First-principles data

Formula & Space group & Theory & Result \\
\hline
BaCdSbH & P4/nmm & r2SCAN+rVV10 & average volume of barium atoms by Bader partitioning 27.3 Å3; average volume of cadmium atoms by Bader partitioning 22.7 Å3; average volume of antimony atoms by Bader partitioning 37.7 Å3; average volume of hydrogen atoms by Bader partitioning 12.2 Å3 \\
K6CdF8 & Fm-3m & r2SCAN & average volume of potassium atoms by Bader partitioning 19.5 Å3; average volume of cadmium atoms by Bader partitioning 14.5 Å3; average volume of fluorine atoms by Bader partitioning 17.3 Å3 \\
Ni5Pd3 & P4/mmm & r2SCAN & average volume of nickel atoms by Bader partitioning 10.9 Å3; average volume of palladium atoms by Bader partitioning 14.6 Å3 \\
Sr6PtAu2 & Pnnm & r2SCAN & average volume of strontium atoms by Bader partitioning 31.9 Å3; average volume of platinum atoms by Bader partitioning 55.5 Å3; average volume of gold atoms by Bader partitioning 59.8 Å3 \\